| formula | symmetry | theory | binding energy of the direct exciton with the ions' screening [eV] | radius of the direct exciton with the ions' screening [Å] |
|---|---|---|---|---|
| RbTlBr2 | P4/mmm | Pollmann-Büttner model on r2SCAN+rVV10, with the ions' screening | 0.0469 | 13.8 |